Calculated properties

GGA-PBEsol run on NaLaRuH6 in F-43m finished: unit cell volume = 375.9 Å³, number of atoms in the cell = 36
MACE-MPA-0 (machine-learned potential) run on GeTi3O8 in P3 finished: unit cell volume (12 atoms) = 262.9 Å³